We ran r2SCAN on the calcium copper silver nitride Ca4CuAgN2 (No. 38) and found that its unscreened plasma energy of free electrons is 2.12 eV, its least unscreened plasma energy over polarisations is 0.36 eV, its lowest plasmon is 11.03 eV, its sunlight absorbed by an opaque piece is 54 %, its daylight through a 10 nm film is 40 % and its width of hyperbolic range is 0.71 eV.
We ran r2SCAN on the strontium tantalum oxide Sr4Ta2O9 (No. 165) (temperature: 300 K) and found that its cubic forces at classical thermal displacements percent of harmonic is 16, its four phonon percent of heat carrying phonons scattering is 6 and its tunnelling percent of conductivity is 24.
We ran r2SCAN+D3(BJ) on C8H12S4 (P-1) and found that its mean electron mass is 2.50 electron masses.
We ran r2SCAN+rVV10 shifted to the HSE06 gap on C6H8N2O3 (No. 2) and found that its refractive index at 589 nm (at 36° from b) is 1.47, its refractive index at 589 nm (at 48° from c) is 1.74 and its refractive index at 589 nm (at 43° from c) is 1.99.
When Li2MgTl (Fm-3m) is calculated with r2SCAN, the elastic constant (C11) is 39.5 GPa, the elastic constant (C12) is 25.8 GPa and the elastic constant (C44) is 40.7 GPa.
When CsH2O8P2Sc (No. 14) is calculated with r2SCAN, the electrons per atom (filled shells, P 3p) is 1.1, the band centre from the valence band top (filled shells, P 3p) is -4.99 eV, the electrons per atom (filled shells, O 2p) is 5.0 and the band centre from the valence band top (filled shells, O 2p) is -2.74 eV.
We ran r2SCAN+rVV10 on the lead protactinium chloride PbPaCl6 (No. 12) and found that its computed band gap is 1.06 eV.
When the manganese tantalum telluride MnTaTe4 (No. 164) is calculated with r2SCAN+rVV10, the quadrupole coupling size (Ta) is 1494 MHz and the highest NQR line (Ta) is 320 MHz.
We ran HSE06 on intermetallic ZrRuAuZn (No. 119) (remark: doubtful: it includes the strain energy of another functional's geometry) and found that its energy of formation is -0.46 eV per atom.
When Sr2BiSbO6 (C2/m) is calculated with r2SCAN, the electron Frohlich coupling is 1.91, the electron polaron binding is 110 meV, the electron polaron mass is 0.63 m_e, the hole Frohlich coupling is 3.39 and the hole polaron binding is 201 meV.
We ran r2SCAN on the scandium gallium oxide ScGaO3 (No. 148) and found that its vibrational free energy (50 K) is 69 meV/atom, its vibrational free energy (100 K) is 68 meV/atom, its vibrational free energy (200 K) is 62 meV/atom, its vibrational free energy (298 K) is 48 meV/atom, its vibrational free energy (600 K) is -30 meV/atom and its vibrational free energy (1000 K) is -188 meV/atom.
When orthorhombic BaSi2 (No. 62) (temperature: 300) is calculated with HSE06, the lattice thermal conductivity in its best direction at 300 K by the Boltzmann equation in HSE06 is 1.48 W/(m K), the mean lattice thermal conductivity with one isotope of each element at 300 K by the Boltzmann equation in HSE06 is 1.32 W/(m K), the share of the heat-carrying phonons' scattering that is by four-phonon collisions at 300 K by the Boltzmann equation in HSE06 is 5.8 %, the free path beyond which half of the heat is carried at 300 K by the Boltzmann equation in HSE06 is 30.6 nm, the lattice thermal conductivity along a at 300 K by the Boltzmann equation in HSE06 is 1.15 W/(m K) and the lattice thermal conductivity along b at 300 K by the Boltzmann equation in HSE06 is 1.48 W/(m K). Experimentally, it has a thermal conductivity of 1.55 W/(m K) (293 K).
We ran r2SCAN with HSE06 band edges on an In-site vacancy in wolframite InO4Ta (No. 13) (Δμ at the growth limit of lowest defect ΔHf) (remark: further charges may be stable) and found that its formation energy with Fermi level at valence band top (charge +2) is 3.33 eV, its formation energy with Fermi level at valence band top (charge +1) is 4.61 eV, its formation energy with Fermi level at valence band top (charge 0) is 6.26 eV, its formation energy with Fermi level at valence band top (charge -1) is 7.70 eV and its formation energy with Fermi level at valence band top (charge -3) is 10.78 eV.
We ran r2SCAN+rVV10 shifted to the HSE06 gap on Rb5CuP2 (P63/mmc) and found that its computed onset above band gap is 0.67 eV, its onset of direct absorption at 10 per μm is 2.03 eV, its direct absorption at 589 nm is 16 per μm and its efficiency of an ideal solar cell 0.5 μm thick by direct absorption is 15.4 %.
We ran r2SCAN on painite (Al9BCaO18Zr) (temperature: 600 K) and found that its cubic forces at classical thermal displacements percent of harmonic is 16, its four phonon percent of heat carrying phonons scattering is 8 and its tunnelling percent of conductivity is 39.
When AgGa2Al2 (R-3m) is calculated with r2SCAN, the interband ε2 (0.5 eV) is 224, the interband ε2 (0.75 eV) is 121, the interband ε2 (1 eV) is 96, the interband ε2 (1.25 eV) is 78, the interband ε2 (1.5 eV) is 44 and the interband ε2 (2 eV) is 20.